Simulation summary

| compound | symmetry | case | method | remark | result |
|---|---|---|---|---|---|
| MnSb4 (manganese antimonide) | C2/m | - | r2SCAN+rVV10 | - | mean Bader atomic volume of manganese 14.2 Å^3; mean Bader atomic volume of antimony 32.1 Å^3 |
| K3Cu3P2 | R-3m | at 300 K | r2SCAN | - | median mean free path of heat-carrying phonons 11 nm; thermal-conductivity-weighted median phonon group velocity 2.3 km/s; τ_median of heat-conducting phonons 4.5 ps |
| Tm4O4(BO3)Cl | P21/c | - | HSE06 | 4f levels left out | theoretical minimum direct band gap 6.53 eV |
| ZnAlSn | P4/nmm | - | r2SCAN | - | imaginary dielectric function ε2 (interband only) at 3 eV 8.4; imaginary dielectric function ε2 (interband only) at 5 eV 1.8 |
| R-3m Ca2AsI(10-14) on Fd-3m Si(110), fit 3 | - | - | r2SCAN+rVV10 | - | ideal work of separation (W_sep) 1.01 J/m^2; minimum interfacial distance 2.41 Å; interface dipole -1.68 eV |
| intermetallic Ru2AlNi | Pmm2 | - | MACE-MPA-0 (machine-learned potential) | - | lowest ω_opt(Γ) (< 0 if imaginary) 128.1 1/cm |
| CuF3 (copper fluoride) | C2/m | - | r2SCAN+rVV10 | - | net moment μ_net of the free-standing layer 2 μB per formula unit; geometric thickness of one layer (without vdW radii) 2.05 Å; bulk interlayer spacing 4.39 Å; nearest atom-pair distance across the interlayer gap 2.81 Å |
| La2CuAlS5 (lanthanum copper aluminum sulfide) | Cmc21 | - | r2SCAN + spin-orbit coupling | - | intrinsic Seebeck coefficient at 900 K -280 μV K⁻¹ |